Simulation summary

| compound | space group | theory | result |
|---|---|---|---|
| Co2RhNi2Al5 | Amm2 | MACE-MPA-0 (machine-learned potential) | volume of the conventional unit cell 244.2 Å³; number of formula units Z 2 |
| RuPtNi3Al5 | P4mm | PBEsol | conventional cell volume (Z = 1) 125.7 Å³ |
| V2Ni3 | I4/mmm | HSE06 | volume of the conventional unit cell (Z = 2) 112.6 Å³ |
| Ga5PAs4 | I-4m2 | HSE06 | cell volume 448.1 Å³; number of formula units Z 2 |